{"formula": "Ge3SnSe2Te2", "sg": "P4mm, no. 99", "xc": "DFT-PBEsol", "unit cell volume (8 atoms) [Å³]": 201.8}
{"formula": "Ce3ScO4Br4", "sg": "Amm2, no. 38", "xc": "r2SCAN+rVV10", "unit cell volume [Å³]": 487.0, "number of atoms in the cell": 24}